Simulation summary

1. C6H16CdN2O11 (C2/c, #15): r2SCAN+rVV10 closest H–O contact distance 0.98 Å, closest N–H contact distance 1.02 Å, closest H–C contact distance 1.09 Å, closest C–O contact distance 1.24 Å, closest Cd–O contact distance 2.18 Å
2. Ti5VCo4 (P4/mmm): DFT-r2SCAN closest Ti–Co contact distance 2.57 Å, closest Ti–V contact distance 2.68 Å